First-principles data

| formula | symmetry | method | result |
|---|---|---|---|
| Sc2Ni5RhB4 | Cmmm | r2SCAN-L | volume of the conventional unit cell (24 atoms) 259.9 Å³; volume per atom 10.83 Å³ |
| Ag2MgGeS4 | Pc | DFT-r2SCAN | unit cell volume 358.7 Å³; number of atoms in the cell 16 |
| KAlZr2O6 | Fm-3m | DFT-PBEsol | unit-cell volume 555.5 Å³; number of formula units Z 4 |
| LaCuAl3 | Fmm2 | SG4 | cell volume V (20 atoms) 383.7 Å³; volume per atom 19.19 Å³ |
| Mn3Pd12Ge | P4/mmm | DFT-r2SCAN | volume of the unit cell (16 atoms) 237.3 Å³ |
| Mg2AgGaSe4 | I-42m | DFT-r2SCAN | volume of the conventional unit cell (16 atoms) 408.4 Å³ |
| CSi2 | P3m1 | GFN1-xTB (tight binding) | volume of the conventional unit cell 86.00 Å³; number of atoms in the cell 6 |
| NaAgAl2S2Te2 | C2 | PET-OMAD-S (machine-learned potential) | unit cell volume 409.1 Å³; number of atoms in the cell 16 |